First-principles data

We ran PBE+D3(BJ) on NbWSSe<sub>3</sub> (P3m1, No. 156) and found that its unit cell volume is 118.6 Å³, its number of atoms in the cell is 6 and its volume per atom is 19.77 Å³.

When La2Ni (P-62m) is calculated with r2SCAN meta-GGA, the unit cell volume is 242.6 Å³, the number of formula units Z is 3 and the volume per atom is 26.96 Å³.

We ran r2SCAN meta-GGA on Y<sub>2</sub>CuO<sub>4</sub> (I4/mmm, No. 139) and found that its conventional cell volume is 171.9 Å³ and its number of formula units Z is 2.

When tetragonal In<sub>2</sub>S<sub>3</sub> is calculated with DFT-LDA, the unit cell volume (Z = 16) is 1844 Å³.

We ran MACE-MPA-0 (machine-learned potential) on PtPdCo<sub>2</sub>Si<sub>2</sub>Ge<sub>2</sub> (Pm, No. 6) and found that its unit-cell volume is 112.7 Å³ and its number of formula units Z is 1.

We ran PBEsol+D3 on BeZnSn<sub>2</sub>As<sub>4</sub> (I-42m, No. 121) and found that its volume of the unit cell (16 atoms) is 366.5 Å³ and its volume per atom is 22.90 Å³.

We ran SG4 on Zn<sub>4</sub>Pt<sub>2</sub>InAl (P-6m2, No. 187) and found that its unit cell volume is 130.3 Å³ and its number of formula units Z is 1.

We ran DFT (PBEsol) on Pb<sub>3</sub>SeTe<sub>2</sub> (P-3m1, No. 164) and found that its cell volume (Z = 2) is 380.1 Å³.

We ran r2SCAN+D3(BJ) on Y2PtTe (R-3m) and found that its conventional cell volume (hexagonal axes, 12 atoms) is 319.5 Å³.

We ran HSE06 hybrid DFT on BaYb<sub>2</sub>NiO<sub>5</sub> (Immm, No. 71) and found that its unit-cell volume (Z = 2) is 234.8 Å³.

When Zr<sub>2</sub>InC MAX phase is calculated with DFT (PBEsol), the volume of the conventional unit cell is 143.5 Å³ and the number of formula units Z is 2.

We ran r2SCAN meta-GGA on Th<sub>3</sub>Ir<sub>2</sub>CuGa<sub>3</sub> (P-62m, No. 189) and found that its unit cell volume (Z = 1) is 184.7 Å³.